Computed values

According to r2SCAN+rVV10 and r2SCAN, ordered W0.25Mo0.75Se0.5S1.5 (P-6m2) has a frequency of the strongest Raman-active phonon of 248 1/cm, an integrated intensity of the strongest Raman line as a percentage of the total of 29, an absolute Raman scattering efficiency of the strongest line of 1500 ×10⁻⁹ per cm per sr, a summed Raman efficiency ΣS_i (all peaks) of 5200 ×10⁻⁹ per cm per sr and an average electronic dielectric constant of 11.84.